r2SCAN+rVV10 predicts that Ga28Ge28Se44 glass (at.%) (remark: a learned potential made the glass; this method failed its lab check; its conductivities tend to be low) has an AF thermal conductivity at 300 K of 0.253 W/mK and a coefficient of thermal diffusivity at 300 K of 0.164 mm²/s.
r2SCAN+rVV10 gives La2O3–HfO2 glass (57.5 mol% La2O3, 42.5 mol% HfO2) (remark: a learned potential made the glass; this method failed its lab check; its conductivities tend to be low) an AF thermal conductivity at 300 K of 0.731 W/mK and a coefficient of thermal diffusivity at 300 K of 0.337 mm²/s.
r2SCAN+rVV10 gives H5Si95 glass (density 2.312 g/cm³) (remark: a learned potential made the glass; this method failed its lab check; its conductivities tend to be low) an AF thermal conductivity at 300 K of 0.751 W/mK and a coefficient of thermal diffusivity at 300 K of 0.442 mm²/s.
r2SCAN+rVV10 predicts that Ge28Si17Te29Se26 glass (at.%) (remark: a learned potential made the glass; this method failed its lab check; its conductivities tend to be low) has an AF thermal conductivity at 300 K of 0.145 W/mK and a coefficient of thermal diffusivity at 300 K of 0.114 mm²/s.
r2SCAN+rVV10 predicts that amorphous Si53Al47 oxynitride with 37% N (remark: a learned potential made the glass; this method failed its lab check; its conductivities tend to be low) has an AF thermal conductivity at 300 K of 1.26 W/mK and a coefficient of thermal diffusivity at 300 K of 0.579 mm²/s.
r2SCAN+rVV10 predicts that ZrO2-HfO2 glass (34 mol% HfO2, balance ZrO2) (remark: a learned potential made the glass; this method failed its lab check; its conductivities tend to be low) has an AF thermal conductivity at 300 K of 0.960 W/mK and a coefficient of thermal diffusivity at 300 K of 0.374 mm²/s.
r2SCAN+rVV10 gives amorphous Ta70Zr30 oxide (remark: a learned potential made the glass; this method failed its lab check; its conductivities tend to be low) an AF thermal conductivity at 300 K of 0.755 W/mK and a coefficient of thermal diffusivity at 300 K of 0.328 mm²/s.
r2SCAN+rVV10 predicts that amorphous Si53Al47 oxynitride with 22% N (remark: a learned potential made the glass; this method failed its lab check; its conductivities tend to be low) has an AF thermal conductivity at 300 K of 1.18 W/mK and a coefficient of thermal diffusivity at 300 K of 0.557 mm²/s.
r2SCAN+rVV10 predicts that Nb2O5–BaO–TeO2 glass (19 mol% Nb2O5, 10.7 mol% BaO, 70.2 mol% TeO2) (remark: a learned potential made the glass; this method failed its lab check; its conductivities tend to be low) has an AF thermal conductivity at 300 K of 0.537 W/mK and a coefficient of thermal diffusivity at 300 K of 0.267 mm²/s.
r2SCAN+rVV10 predicts that Al0.55Si0.45O0.83N0.6 glass (remark: a learned potential made the glass; this method failed its lab check; its conductivities tend to be low) has an AF thermal conductivity at 300 K of 1.33 W/mK and a coefficient of thermal diffusivity at 300 K of 0.600 mm²/s.
r2SCAN+rVV10 gives SiO2–SrO glass (92 mol% SiO2, 8 mol% SrO) (remark: a learned potential made the glass; this method failed its lab check; its conductivities tend to be low) an AF thermal conductivity at 300 K of 0.883 W/mK and a coefficient of thermal diffusivity at 300 K of 0.531 mm²/s.
r2SCAN+rVV10 gives ZrO2–HfO2–La2O3 glass (62.7 mol% ZrO2, 29.2 mol% HfO2, 8.1 mol% La2O3) (remark: a learned potential made the glass; this method failed its lab check; its conductivities tend to be low) an AF thermal conductivity at 300 K of 0.902 W/mK and a coefficient of thermal diffusivity at 300 K of 0.366 mm²/s.